DFT results

crystal  space group  theory  remark  result
SnS4  P-1, triclinic  r2SCAN+rVV10  -  total spin moment 0.00 μB per formula unit
Fe2RuZn  Fm-3m, cubic  DFT (LDA)  another spin order may be lower  magnetic moment 5.44 μB/formula unit
HfCoCu  Cmcm, orthorhombic  DFT (r2SCAN)  -  net moment 0.00 μB per formula unit
Re3Fe  P63/mmc, hexagonal  hybrid DFT (HSE06)  doubtful  magnetic moment per formula unit 2.09 μB